Task: estimate the r²SCAN result for CaCu5-type YFe5 (P6/mmm).
Answer: unit cell volume (Z = 1) 89.94 Å³